First-principles data

| formula | space group | method | result |
|---|---|---|---|
| triclinic Mg<sub>3</sub>Fe<sub>2</sub>O<sub>5</sub> | P-1, triclinic | r²SCAN+U | elastic constant (C11) 277 GPa; elastic constant (C12) 123 GPa; elastic constant (C13) 154 GPa; elastic constant (C22) 283 GPa; elastic constant (C23) 82.5 GPa; elastic constant (C33) 272 GPa |
| triclinic C<sub>10</sub>H<sub>10</sub>N<sub>6</sub> | P-1, triclinic | r²SCAN+rVV10 | elastic constant (C44) 8.8 GPa; elastic constant (C55) 4.5 GPa; elastic constant (C66) 6.1 GPa; elastic constant (C14) -0.2 GPa; elastic constant (C15) -3.3 GPa; elastic constant (C16) -2.1 GPa |
| orthorhombic SrMg<sub>4</sub>Cu | Pmma, orthorhombic | DFT-r2SCAN | elastic constant (C11) 55.5 GPa; elastic constant (C12) 30.2 GPa; elastic constant (C13) 22.0 GPa; elastic constant (C22) 56.1 GPa; elastic constant (C23) 26.0 GPa; elastic constant (C33) 53.3 GPa |
| hexagonal Ta<sub>3</sub>TeI<sub>7</sub> | P6<sub>3</sub>mc, hexagonal | r²SCAN+rVV10 | elastic constant (C11) 96.9 GPa; elastic constant (C12) 24.6 GPa; elastic constant (C13) 6.6 GPa; elastic constant (C33) 33.5 GPa; elastic constant (C44) 7.7 GPa |
| SmPd2Ga | Pnma | DFT-r2SCAN | elastic constant (C44) 34.9 GPa; elastic constant (C55) 47.2 GPa; elastic constant (C66) 39.2 GPa |
| Y2InSn | P21/m | DFT-r2SCAN | elastic constant (C46) 15.1 GPa |
| trigonal TaNbRu | P3m1, trigonal | DFT-r2SCAN | elastic constant (C11) 376 GPa; elastic constant (C12) 163 GPa; elastic constant (C13) 185 GPa; elastic constant (C33) 349 GPa; elastic constant (C44) 134 GPa; elastic constant (C14) -33.7 GPa |
| rhombohedral BaPd<sub>3</sub> | R-3m, rhombohedral | DFT-r2SCAN | elastic constant (C11) 129 GPa; elastic constant (C12) 76.8 GPa; elastic constant (C13) 70.5 GPa; elastic constant (C33) 144 GPa; elastic constant (C44) 33.3 GPa; elastic constant (C14) 8.2 GPa |
| monoclinic Zn<sub>2</sub>NiF<sub>6</sub> | C2/m, monoclinic | r²SCAN+U | elastic constant (C11) 109 GPa; elastic constant (C12) 67.2 GPa; elastic constant (C13) 66.6 GPa; elastic constant (C22) 156 GPa; elastic constant (C23) 56.2 GPa; elastic constant (C33) 119 GPa |
| monoclinic Sr<sub>3</sub>Au<sub>4</sub>Ga<sub>2</sub> | C2/m, monoclinic | DFT-r2SCAN | elastic constant (C44) 16.3 GPa; elastic constant (C55) 18.4 GPa; elastic constant (C66) 19.5 GPa; elastic constant (C15) 1.5 GPa; elastic constant (C25) -7.2 GPa; elastic constant (C35) -5.3 GPa |
| YWB3 | P21/m | DFT-r2SCAN | elastic constant (C11) 429 GPa; elastic constant (C12) 81.8 GPa; elastic constant (C13) 126 GPa; elastic constant (C22) 491 GPa; elastic constant (C23) 106 GPa; elastic constant (C33) 422 GPa |